Q: What does r2SCAN meta-GGA give for NiPt (R3̄m)?
A: The C11 is 389 GPa, the C13 is 133 GPa, the C33 is 370 GPa, the C44 is 93.0 GPa and the C14 is -31.7 GPa.

Q: What does r2SCAN meta-GGA give for TlSrIO₆ (P3̄1c)?
A: The nearest-neighbour bond length d(I–O) is 1.89 Å, the nearest-neighbour bond length d(Tl–O) is 2.26 Å and the nearest-neighbour bond length d(Sr–O) is 2.54 Å.

Task: estimate the r2SCAN+rVV10 result for SrMgSb₂ (P4/nmm).
Answer: Vzz(Sr) 0.31 ×10²¹ V/m², EFG asymmetry parameter η at the Sr site 0.00, Sr quadrupolar coupling constant CQ (absolute value) 2.31 MHz, position of the highest-frequency peak in the strontium NQR spectrum 0.385 MHz and Vzz(Mg) 0.03 ×10²¹ V/m²

Q: What does HSE06 with spin–orbit coupling give for holes in Mg₆CdZnO₈ (P4/mmm)?
A: The Seebeck coefficient at 600 K and a carrier concentration of 1e+18 cm⁻³ is 571 μV K⁻¹, the Seebeck coefficient at 600 K and a carrier concentration of 1e+19 cm⁻³ is 372 μV K⁻¹, the Seebeck coefficient at 600 K and a carrier concentration of 1e+20 cm⁻³ is 175 μV K⁻¹ and the Seebeck coefficient at 600 K and a carrier concentration of 1e+21 cm⁻³ is 27 μV K⁻¹.

Q: What does GGA-PBEsol give for B₄NP₂Sb (P3m1)?
A: The theoretical band gap Eg is 0.00 eV.

Q: What does r2SCAN with HSE06 band edges give for B on Dy's site in Dy2O3 (Ia-3) (site 8a at 0 0 0, in the growth that favours it most)?
A: The defect formation energy at the valence band maximum (q = -2) is 13.77 eV.

Task: estimate the WC result for Ge₆S₃Se₂Te (Cm) (remark: doubtful: the gap is so narrow that the bands may be crossed or inverted).
Answer: theoretical band gap Eg 0.07 eV

Q: What does r2SCAN meta-GGA give for K₂Na₂Sb₂F₁₀·3H₂O (Cmcm)?
A: The number of electrons in occupied 2p states per O atom is 5.0, the DOS-weighted average of E − E_VBM over occupied O 2p states is -3.66 eV, the number of electrons in occupied 1s states per H atom is 0.4, the DOS-weighted average of E − E_VBM over occupied H 1s states is -6.96 eV, the number of electrons in occupied 2p states per F atom is 5.7 and the DOS-weighted average of E − E_VBM over occupied F 2p states is -3.35 eV.

Q: What does HSE06 hybrid DFT give for EuGa₂Se₂S₂ (Cccm)?
A: The theoretical minimum direct band gap is 2.13 eV.

Task: estimate the r2SCAN+rVV10 result for Rb₂H₂Te (C2/c).
Answer: E(VB) − E(VB−1) 0.00 eV

Q: What does r2SCAN meta-GGA give for CaMg2Ga2N4 (Cm)?
A: The C46 is 2.4 GPa.

Q: What does r2SCAN meta-GGA give for AgSbAsO₆ (C2/c)?
A: The spacing between the uppermost valence band and the next one of like spin is 0.39 eV.